{"compound": "tetragonal RuNi2Al3", "space_group": "P4/mmm", "method": "HSE06 hybrid DFT", "cell volume V (Z = 1) [Å³]": 73.75}
{"compound": "Ga2Al4AsBi5", "space_group": "P3m1", "method": "GGA-PBEsol", "cell volume V (Z = 1) [Å³]": 363.5, "volume per atom [Å³]": 30.29}
{"compound": "BiNbSi2", "space_group": "P63mc", "method": "r2SCAN+D3(BJ)-ATM", "cell volume V (8 atoms) [Å³]": 211.7}
{"compound": "cubic MoGe", "space_group": "P2_13", "method": "GGA-PBEsol", "cell volume V (8 atoms) [Å³]": 120.8, "volume per atom [Å³]": 15.10}
{"compound": "rhombohedral CrVO3", "space_group": "R-3", "method": "r2SCAN+U+rVV10", "cell volume V (hexagonal axes, Z = 6) [Å³]": 295.8}
{"compound": "cubic Y6SnGeC2", "space_group": "Fm-3m", "method": "HSE06 hybrid DFT", "cell volume V [Å³]": 907.9, "number of formula units Z": 4}
{"compound": "Ba5Au2O8", "space_group": "I4/mmm", "method": "r2SCAN meta-GGA", "cell volume V (30 atoms) [Å³]": 526.0, "volume per atom [Å³]": 17.53}
{"compound": "trigonal RbFeGaF6", "space_group": "P312", "method": "r2SCAN meta-GGA", "cell volume V [Å³]": 149.5, "number of formula units Z": 1}
{"compound": "trigonal InGa2NAs2", "space_group": "P3m1", "method": "GGA-PBEsol", "cell volume V [Å³]": 125.0, "number of formula units Z": 1, "volume per atom [Å³]": 20.84}
{"compound": "Ra2HfO4", "space_group": "Pbam", "method": "HSE06 hybrid DFT", "cell volume V (14 atoms) [Å³]": 249.6, "volume per atom [Å³]": 17.83}
{"compound": "tetragonal ZrPt6Zn", "space_group": "P4/mmm", "method": "r2SCAN meta-GGA", "cell volume V [Å³]": 124.1, "number of atoms in the cell": 8}
{"compound": "tetragonal K2Na2Li2Co2O5", "space_group": "P4_2/mnm", "method": "r2SCAN+U", "cell volume V (26 atoms) [Å³]": 358.3, "volume per atom [Å³]": 13.78}